Simulation summary

r2SCAN predicts that Sc8Ru2Pd in Imm2 has a cell volume per atom of 20.4 Å3/atom.

HSE06 + spin-orbit coupling gives OsGe2 (osmium digermanide) in C2/m, No. 12 a relaxation-time-normalized conductivity at 300 K (undoped, third-highest principal value) of 0.019 ×10¹⁸ per Ω m s, a relaxation-time-normalized conductivity at 600 K (undoped, third-highest principal value) of 0.48 ×10¹⁸ per Ω m s and a relaxation-time-normalized conductivity at 900 K (undoped, third-highest principal value) of 1.8 ×10¹⁸ per Ω m s.

r2SCAN+U gives Mg2Mn3O7 in P-1, No. 2 a ΔE_hull of 51 meV per atom and a density ρ of 4.23 g cm⁻³.

r2SCAN+U predicts that Ca6ZnMnO8 in P4/mmm, No. 123 has a net spin moment of 0.00 Bohr magnetons per atom.

HSE06 predicts that the H–La complex (H_i–La_Hf) in m-hafnium dioxide (remark: the host may rearrange around La_Hf–H_i(+2); shallow levels aren't counted) has a max. stable charge state of 2 e.

r2SCAN gives SrAg2InGa in Imm2, No. 44 an energy below which phonons contribute half of the electrical resistivity at 77 K of 6.8 meV.

r2SCAN gives LaScRuGe2 in I-4m2, No. 119 an average Bader charge of La of 1.47 e, an average Bader charge of Sc of 1.51 e, an average Bader charge of Ru of -0.92 e and an average Bader charge of Ge of -1.03 e.

r2SCAN gives LaY2Pt2 in P4/mbm, No. 127 an avg. Im ε_inter for λ from 800 to 2500 nm of 42.